Calculated properties

Q: What does HSE06 + SOC give for holes in orthorhombic Ag3TaTe2Se2 [No. 35]?
A: The Seebeck coefficient α for a doping density of 1e+18/cm³ at 900 K is 596 μV K⁻¹, the Seebeck coefficient α for a doping density of 1e+19/cm³ at 900 K is 400 μV K⁻¹, the Seebeck coefficient α for a doping density of 1e+20/cm³ at 900 K is 224 μV K⁻¹ and the Seebeck coefficient α for a doping density of 1e+21/cm³ at 900 K is 108 μV K⁻¹.

Q: What does HSE06 + SOC give for holes in monoclinic silver indium tungstate [No. 13] (remark: The holes are so heavy that they may hop rather than move in bands, which the calculation assumes)?
A: The Seebeck coefficient α for a doping density of 1e+18/cm³ at 900 K is 852 μV K⁻¹, the Seebeck coefficient α for a doping density of 1e+19/cm³ at 900 K is 654 μV K⁻¹, the Seebeck coefficient α for a doping density of 1e+20/cm³ at 900 K is 455 μV K⁻¹ and the Seebeck coefficient α for a doping density of 1e+21/cm³ at 900 K is 256 μV K⁻¹.

Q: What does r²SCAN + SOC give for free carriers (electrons) in monoclinic Cu2MgSiSeS3 [No. 8]?
A: The Seebeck coefficient α for a doping density of 1e+18/cm³ at 900 K is -512 μV K⁻¹, the Seebeck coefficient α for a doping density of 1e+19/cm³ at 900 K is -321 μV K⁻¹, the Seebeck coefficient α for a doping density of 1e+20/cm³ at 900 K is -183 μV K⁻¹ and the Seebeck coefficient α for a doping density of 1e+21/cm³ at 900 K is -134 μV K⁻¹.

Task: estimate the r²SCAN + SOC result for holes in monoclinic La2YScO6 [No. 14].
Answer: Seebeck coefficient α for a doping density of 1e+18/cm³ at 900 K 846 μV K⁻¹, Seebeck coefficient α for a doping density of 1e+19/cm³ at 900 K 647 μV K⁻¹, Seebeck coefficient α for a doping density of 1e+20/cm³ at 900 K 449 μV K⁻¹ and Seebeck coefficient α for a doping density of 1e+21/cm³ at 900 K 252 μV K⁻¹

Task: estimate the HSE06 + SOC result for holes in SrCaO2 [I41/amd].
Answer: Seebeck coefficient α for a doping density of 1e+18/cm³ at 900 K 885 μV K⁻¹, Seebeck coefficient α for a doping density of 1e+19/cm³ at 900 K 687 μV K⁻¹, Seebeck coefficient α for a doping density of 1e+20/cm³ at 900 K 489 μV K⁻¹ and Seebeck coefficient α for a doping density of 1e+21/cm³ at 900 K 294 μV K⁻¹

Task: estimate the r²SCAN + SOC result for free carriers (electrons) in monoclinic Zn2Si2AsP3 [No. 5].
Answer: Seebeck coefficient α for a doping density of 1e+18/cm³ at 900 K -640 μV K⁻¹, Seebeck coefficient α for a doping density of 1e+19/cm³ at 900 K -443 μV K⁻¹, Seebeck coefficient α for a doping density of 1e+20/cm³ at 900 K -251 μV K⁻¹ and Seebeck coefficient α for a doping density of 1e+21/cm³ at 900 K -101 μV K⁻¹

Task: estimate the HSE06 + SOC result for holes in monoclinic CeTi2O6 [No. 15].
Answer: Seebeck coefficient α for a doping density of 1e+18/cm³ at 900 K 854 μV K⁻¹, Seebeck coefficient α for a doping density of 1e+19/cm³ at 900 K 656 μV K⁻¹, Seebeck coefficient α for a doping density of 1e+20/cm³ at 900 K 458 μV K⁻¹ and Seebeck coefficient α for a doping density of 1e+21/cm³ at 900 K 262 μV K⁻¹

Task: estimate the HSE06 + SOC result for free carriers (electrons) in Bi2Te3-type indium(III) telluride.
Answer: Seebeck coefficient α for a doping density of 1e+21/cm³ at 900 K -15 μV K⁻¹

Q: What does r²SCAN + SOC give for free carriers (electrons) in high quartz (silica)?
A: The Seebeck coefficient α for a doping density of 1e+18/cm³ at 900 K is -554 μV K⁻¹, the Seebeck coefficient α for a doping density of 1e+19/cm³ at 900 K is -357 μV K⁻¹ and the Seebeck coefficient α for a doping density of 1e+20/cm³ at 900 K is -172 μV K⁻¹.

Q: What does HSE06 + SOC give for free carriers (electrons) in monoclinic niobium diantimonide [No. 12]?
A: The Seebeck coefficient α for a doping density of 1e+18/cm³ at 900 K is -35 μV K⁻¹, the Seebeck coefficient α for a doping density of 1e+19/cm³ at 900 K is -37 μV K⁻¹, the Seebeck coefficient α for a doping density of 1e+20/cm³ at 900 K is -53 μV K⁻¹ and the Seebeck coefficient α for a doping density of 1e+21/cm³ at 900 K is -63 μV K⁻¹.

Q: What does HSE06 + SOC give for holes in γ-TeO2 [P212121]?
A: The Seebeck coefficient α for a doping density of 1e+18/cm³ at 900 K is 792 μV K⁻¹, the Seebeck coefficient α for a doping density of 1e+19/cm³ at 900 K is 594 μV K⁻¹, the Seebeck coefficient α for a doping density of 1e+20/cm³ at 900 K is 396 μV K⁻¹ and the Seebeck coefficient α for a doping density of 1e+21/cm³ at 900 K is 199 μV K⁻¹.

Task: estimate the HSE06 + SOC result for holes in orthorhombic calcium titanate [No. 74].
Answer: Seebeck coefficient α for a doping density of 1e+18/cm³ at 900 K 805 μV K⁻¹, Seebeck coefficient α for a doping density of 1e+19/cm³ at 900 K 607 μV K⁻¹, Seebeck coefficient α for a doping density of 1e+20/cm³ at 900 K 410 μV K⁻¹ and Seebeck coefficient α for a doping density of 1e+21/cm³ at 900 K 226 μV K⁻¹

Task: estimate the HSE06 + SOC result for holes in HgP2 [Pna21].
Answer: Seebeck coefficient α for a doping density of 1e+18/cm³ at 900 K 729 μV K⁻¹, Seebeck coefficient α for a doping density of 1e+19/cm³ at 900 K 531 μV K⁻¹, Seebeck coefficient α for a doping density of 1e+20/cm³ at 900 K 337 μV K⁻¹ and Seebeck coefficient α for a doping density of 1e+21/cm³ at 900 K 164 μV K⁻¹

Q: What does r²SCAN + SOC give for free carriers (electrons) in rhombohedral Y3Ag3TeS8 [No. 166]?
A: The Seebeck coefficient α for a doping density of 1e+18/cm³ at 900 K is -656 μV K⁻¹, the Seebeck coefficient α for a doping density of 1e+19/cm³ at 900 K is -458 μV K⁻¹, the Seebeck coefficient α for a doping density of 1e+20/cm³ at 900 K is -261 μV K⁻¹ and the Seebeck coefficient α for a doping density of 1e+21/cm³ at 900 K is -74 μV K⁻¹.

Task: estimate the r²SCAN + SOC result for free carriers (electrons) in orthorhombic calcium metaniobate [No. 55].
Answer: Seebeck coefficient α for a doping density of 1e+18/cm³ at 900 K -648 μV K⁻¹, Seebeck coefficient α for a doping density of 1e+19/cm³ at 900 K -450 μV K⁻¹, Seebeck coefficient α for a doping density of 1e+20/cm³ at 900 K -257 μV K⁻¹ and Seebeck coefficient α for a doping density of 1e+21/cm³ at 900 K -96 μV K⁻¹

Task: estimate the HSE06 + SOC result for free carriers (electrons) in orthorhombic perovskite sodium zinc fluoride.
Answer: Seebeck coefficient α for a doping density of 1e+18/cm³ at 900 K -546 μV K⁻¹, Seebeck coefficient α for a doping density of 1e+19/cm³ at 900 K -349 μV K⁻¹ and Seebeck coefficient α for a doping density of 1e+20/cm³ at 900 K -165 μV K⁻¹